DFT results

With SCAN, we obtain for InBiS2 in P-6m2 a unit cell volume (Z = 1) of 114.9 Å³ and a volume per atom of 28.72 Å³.